DFT results

formula; symmetry; system; functional; remark; result
monoclinic CuRh(SO4)2; C2/m; -; r2SCAN; -; "single-crystal elastic constant C11 117 GPa; single-crystal elastic constant C12 50.5 GPa; single-crystal elastic constant C13 32.6 GPa; single-crystal elastic constant C22 181 GPa; single-crystal elastic constant C23 73.9 GPa; single-crystal elastic constant C33 86.8 GPa"
TiAl(110) on TaN(11-20) (P-62m); -; -; r2SCAN+rVV10; -; minimum distance across the interface d_min 1.92 Å
tetragonal SmRu2Ge2; I4/mmm; -; r2SCAN; 4f moments left out; net magnetization 0.00 μB/atom
InN; -; -; LDA; -; lowest optical-branch frequency at the BZ center (negative for an imaginary mode) 84.78 cm^-1
tetragonal CrZrVO6; P42nm; -; r2SCAN+U; -; "spin splitting between the valence band edges 0.53 eV; spin splitting between the conduction band edges 0.44 eV"
tetragonal GdScV2O8; I-4m2; -; r2SCAN; -; magnetic moment on the gadolinium atom 6.85 μB
cubic Ca2FeH6; Fm-3m; -; PBEsol; -; conduction-band effective mass 0.97 m_0
LiAgIn2Se2S2; C2; -; MACE-MPA-0+D3(BJ) (machine-learned potential); -; bulk modulus B0 45 GPa
orthorhombic Nb12RuSn3; Pmmm; 99Ru Mössbauer spectroscopy; r2SCAN; -; "ruthenium isomer shift referenced to metallic ruthenium 0.14 mm/s; Ru quadrupole coupling constant -0.09 mm/s; principal component of the electric field gradient at the ruthenium site -1.13 ×10²¹ V/m²; η of the EFG at Ru 0.09"
cubic BaMg4Mn6O15; Im-3m; -; r2SCAN+U; may be too low, without LO-TO splitting; highest lattice vibrational frequency 655 cm^-1
monoclinic CaAu2F12; C2; -; r2SCAN and r2SCAN+rVV10; signs depend on the cell's orientation; "r61^el -0.05 pm/V; r32^el -0.04 pm/V; r43^el -0.04 pm/V; r52^el -0.03 pm/V; r22^el 0.08 pm/V; r12^el -0.05 pm/V"
monoclinic Y8PtIn2; C2/m; -; r2SCAN; -; "single-crystal elastic constant C44 42.3 GPa; single-crystal elastic constant C55 13.0 GPa; single-crystal elastic constant C66 35.8 GPa; single-crystal elastic constant C15 1.1 GPa; single-crystal elastic constant C25 4.6 GPa; single-crystal elastic constant C35 -11.9 GPa"
Mn4PdPt3; I4/mmm; -; BEEF-vdW; -; net magnetization 0.00 μB/atom
Fm-3m ErSb(100) on Pm-3m PrB6(111); -; -; r2SCAN+rVV10; -; "work of separation 0.947 J/m^2; minimum distance across the interface d_min 2.42 Å; contact potential across the interface 0.108 eV"
NbMnRu2; Fm-3m; 99Ru Mössbauer spectrum; r2SCAN; -; "ruthenium isomer shift referenced to metallic ruthenium -0.10 mm/s; Ru quadrupole coupling constant 0.12 mm/s; principal component of the electric field gradient at the ruthenium site 1.52 ×10²¹ V/m²; η of the EFG at Ru 0.00"
rhombohedral W6Fe7; R-3m; -; r2SCAN; -; E_form 0.13 eV/atom